Calculated properties

Q: What does MACE-MPA-0 (machine-learned potential) give for LiReO4 [I-4] (remark: doubtful; without LO-TO splitting)?
A: The ω_max(Γ) is 989 cm^-1.

Task: estimate the r2SCAN result for Au3Cu5 intermetallic [#65] (remark: without LO-TO splitting).
Answer: ω_max(Γ) 205 cm^-1